Within r2SCAN+U, trigonal FeGaO6Te (P-31c) is found to have a total magnetic moment of 0.00 μB per formula unit.
monoclinic CaF6Zr (P21/m) was studied in r2SCAN, where its net magnetic moment equals 0.00 μB/formula unit.
monoclinic Cs2F6LiTl (C2/m) was studied in r2SCAN, where its net magnetic moment equals 0.00 μB per formula unit.
HoAsO4 (I41/amd) was studied in r2SCAN (remark: other calculations of this phase find no net moment), where its total spin moment equals 4.00 μB/formula unit.
Within r2SCAN, orthorhombic MgNi5 (Cmmm) is found to have a total magnetic moment of 2.72 μB per formula unit.
Within r2SCAN, orthorhombic AuCu5 (Cmmm) is found to have a magnetic moment per formula unit of 0.00 μB.
Within r2SCAN, monoclinic O4PtZn2 (P2/c) is found to have a total magnetic moment per formula unit of 0.00 μB.
monoclinic Co3CrF12Rb2 (C2/m) was studied in PBE+U (remark: another spin order may be lower), where its total magnetic moment per formula unit equals 1.01 μB.
Within r2SCAN, orthorhombic B3La2Na3O9 (Amm2) is found to have a total spin moment of 0.00 μB/formula unit.
orthorhombic FeMnNiPt (Cmmm) was studied in AM05 (remark: another spin order may be lower), where its magnetic moment equals 6.68 μB per formula unit.
trigonal Al6Be8Ge2Mg3N16 (P-3m1) was studied in r2SCAN, where its net magnetic moment equals 0.00 μB per formula unit.
Within PBEsol, InBi (P4/mmm) is found to have a total magnetization of 0.00 μB per formula unit.
Ni2O4Si spinel was studied in r2SCAN, where its magnetic moment equals 0.00 μB/formula unit.
tetragonal I3Li2Rb (P-4m2) was studied in r2SCAN+rVV10, where its total spin moment equals 0.00 μB per formula unit.
Within r2SCAN, orthorhombic In2O2Y5 (Imma) is found to have a total magnetic moment per formula unit of 0.00 μB.
hexagonal LaP4Rh6 (P-6) was studied in r2SCAN, where its net moment equals 0.00 μB/formula unit.
trigonal Br3Mn (P-31m) was studied in r2SCAN+rVV10, where its total spin moment equals 4.0 μB/formula unit.
Within PBE, monoclinic AlBeCrO4 (C2/m) is found to have a total spin moment of 0.00 μB/formula unit.
tetragonal Ag2CoO2S2Sr2 (I4/mmm) was studied in r2SCAN (remark: another spin order may be lower), where its magnetic moment per formula unit equals 2.72 μB.
Within r2SCAN+rVV10, rhombohedral Br6MgMn (R-3) is found to have a total magnetization of 3.00 μB per formula unit.
monoclinic Fe3Pd8 (C2/m) was studied in r2SCAN, where its total magnetic moment equals 12.24 μB per formula unit.
Li10Hf2MoN8 (C2/m) was studied in r2SCAN, where its total magnetic moment equals 0.00 μB per formula unit.
Within r2SCAN+rVV10, triclinic Cd2Fe2Mn5S10 (P1) is found to have a net moment of 0.00 μB/formula unit.
Within r2SCAN, cubic As4HfSc3 (Pm-3m) is found to have a total magnetic moment of 0.00 μB per formula unit.